Simulation summary

When the (001) surface of Sr2CoScPO3 (P4/nmm) (ending in O over Sr) is calculated with r²SCAN, the tensile surface stress averaged over directions is 1.6 N/m.
When the (010) face of orthorhombic Ca2Ni3 (Cmce, #64) (terminated by Ca over Ni) is calculated with r²SCAN, the tensile surface stress averaged over directions is 0.5 N/m.
When the (102) face of orthorhombic PbYb2S4 (Pnma, #62) (terminated by Pb2S over S) is calculated with r2SCAN+rVV10, the tensile surface stress averaged over directions is 1.0 N/m.
When the (001) face of orthorhombic C3H6KO7P (P2_12_12_1, #19) (terminated by H over half a plane of H, O (out of CO), H, C (out of CO), half a plane of H and CP) is calculated with r2SCAN+rVV10, the tensile surface stress averaged over directions is 0.2 N/m.
When the (14-50) face of rhombohedral CsBrF6 (R-3, #148) (terminated by 2 F (out of CsBrF6) over CsBrF4 (out of CsBrF6) and CsBrF6) is calculated with r²SCAN, the tensile surface stress averaged over directions is 0.1 N/m.
We ran r²SCAN on the (010) face of orthorhombic Y6RuRh5 (Cmmm, #65) (terminated by Y2Rh2 over Y2RuRh) and found that its tensile surface stress averaged over directions is 1.9 N/m.
We ran r²SCAN on the (110) surface of CsCl-type LaZn (Pm-3m) (ending in LaZn over LaZn) and found that its tensile surface stress averaged over directions is 1.5 N/m.
When the (210) face of alpha-BaCu2S2 (terminated by S over S and Ba) is calculated with r²SCAN, the tensile surface stress averaged over directions is 0.2 N/m.
We ran r²SCAN on the (110) face of tetragonal YbMn4Al8 (I4/mmm, #139) (terminated by half a plane of Mn over 2 Al) and found that its tensile surface stress averaged over directions is 0.9 N/m.
When the (010) face of CrB-type TaB (terminated by Ta over B) is calculated with r²SCAN, the tensile surface stress averaged over directions is 6.6 N/m.
When the (001) face of tetragonal MgCo2B2 (I4/mmm, #139) (terminated by half a plane of Mg over B) is calculated with r²SCAN, the tensile surface stress averaged over directions is -2.2 N/m.
We ran r²SCAN on the (001) face of Ruddlesden–Popper Sr4V3O10 (terminated by O over Sr) and found that its tensile surface stress averaged over directions is 1.0 N/m.